[r2SCAN] SrAg₂InGe in Imm2, No. 44, (011) face, top layer a half layer of Sr, then In: work function = 2.91 eV
[r2SCAN] Zr₂NiAs₂ in P6₃/mmc, No. 194, (112̄8) face, no spin: work function = 3.85 eV
[r2SCAN] TiMnCo₄Ge₂ in R3̄m, No. 166, (011̄8) face: work function = 4.47 eV
[r2SCAN] Rh₂FeSb in I4/mmm, No. 139, (101) face, top layer a half layer of Fe, then Rh: work function = 3.96 eV
[r2SCAN] α-V₃S, (101) face, top layer V, then V and V: work function = 3.62 eV
[PBEsol] RuSi in Pnma, (011) surface: work function = 4.74 eV
[r2SCAN] HfZr2S in P42/n, (120) surface: work function = 3.45 eV
[HISS] Rh2Ni3, (0001) film, about 10 Å thick ({111} on the underlying cubic axes): work function = 4.29 eV